We ran r²SCAN+D3(BJ) on Sc₂PdSi₂ (P4/mbm, No. 127) and found that its cell volume V is 166.2 Å³, its number of atoms in the cell is 10 and its volume per atom is 16.62 Å³.

We ran r2SCAN meta-GGA on Cs₂(NO₃)Cl (Cm, No. 8) and found that its cell volume V (14 atoms) is 333.9 Å³.

When Y₃Fe₂B₃O₁₂ (Ia3̄d, No. 230) is calculated with r²SCAN+U, the cell volume V is 1558 Å³ and the number of formula units Z is 8.

We ran GGA-PBEsol on Zn₂LaTaN₄ (I4̄m2, No. 119) and found that its cell volume V is 206.8 Å³ and its number of formula units Z is 2.

When HfMoGa (I4mm) is calculated with HSE12s+SOC, the cell volume V is 103.2 Å³ and the number of formula units Z is 2.

We ran GGA-PBEsol on rock-salt ScAs (Fm-3m) and found that its cell volume V is 158.5 Å³ and its number of formula units Z is 4.

We ran GGA-PBEsol on copper stannate (R32, No. 155) and found that its cell volume V (hexagonal axes) is 337.4 Å³ and its number of atoms in the cell is 30.

When SrAgSn (Pnma, No. 62) is calculated with GGA-PBE, the cell volume V (12 atoms) is 333.1 Å³ and the volume per atom is 27.76 Å³.

We ran r2SCAN meta-GGA on YScCo₂Ge₄ (P2₁/m, No. 11) and found that its cell volume V (16 atoms) is 271.4 Å³.

We ran MACE-MPA-0 (machine-learned potential) on MgIrCuAl (F4̄3m, No. 216) and found that its cell volume V (Z = 4) is 227.7 Å³ and its volume per atom is 14.23 Å³.

When B33 HfPt (Cmcm) is calculated with HSEsol, the cell volume V (Z = 4) is 145.8 Å³ and the volume per atom is 18.22 Å³.

When NiCd₃O₄ (Pmmm, No. 47) is calculated with HSE06 hybrid DFT, the cell volume V (8 atoms) is 96.76 Å³ and the volume per atom is 12.09 Å³.